Calculated properties

According to r2SCAN, orthorhombic V<sub>6</sub>FeRu in Cmmm has a density of states at the Fermi energy of 0.58 per eV per atom. According to r2SCAN, ZnAl2 in I4/mmm has a density of states at the Fermi energy of 0.36 per eV per atom. According to r2SCAN+rVV10, Ca2La4As3N2 in I4/mmm has a density of states at the Fermi energy of 0.25 per eV per atom. At the r2SCAN level, monoclinic Li<sub>4</sub>Cd in C2/m shows a density of states at the Fermi energy of 0.39 per eV per atom. At the r2SCAN level, tetragonal RhIrPt<sub>6</sub> in P4/mmm shows a density of states at the Fermi energy of 1.60 per eV per atom. At the r2SCAN level, rhombohedral Cs<sub>2</sub>AlU<sub>3</sub>O<sub>12</sub> in R-3m shows a density of states at the Fermi energy of 0.43 per eV per atom. At the r2SCAN level, orthorhombic CaPtZn<sub>3</sub> in Cmcm shows a density of states at the Fermi energy of 0.35 per eV per atom. According to r2SCAN, tetragonal SrMnRhGe<sub>2</sub> in I-4m2 has a density of states at the Fermi energy of 0.41 per eV per atom.